orthorhombic La2Ag5Zn5 (Pmmm, no. 47)
functional: r²SCAN
unit cell volume: 234.6 Å³
number of formula units Z: 1

tetragonal Zr2TiPd4Sb4 (I-42m, no. 121)
functional: r²SCAN
unit-cell volume (22 atoms): 491.3 Å³

tetragonal Nb6PtGa (I4/mmm, no. 139)
functional: PBEsol
volume of the conventional unit cell (Z = 2): 269.7 Å³
volume per atom: 16.85 Å³

TiAl4 (Immm)
functional: PBE
cell volume V (10 atoms): 164.4 Å³

hexagonal ScV2N2Br (P-6m2, no. 187)
functional: optB88-vdW
volume of the conventional unit cell (6 atoms): 79.34 Å³
volume per atom: 13.22 Å³

rhombohedral PbZnTe2 (R-3m, no. 166)
functional: PET-MAD-S 1.6 (machine-learned potential)
unit cell volume (hexagonal axes): 345.3 Å³
number of atoms in the cell: 12

orthorhombic SrZn2AsP (Pnma, no. 62)
functional: r²SCAN
unit cell volume: 420.6 Å³
number of formula units Z: 4

rhombohedral Y5B (R-3m, no. 166)
functional: PBEsol
unit-cell volume (hexagonal axes, 18 atoms): 491.6 Å³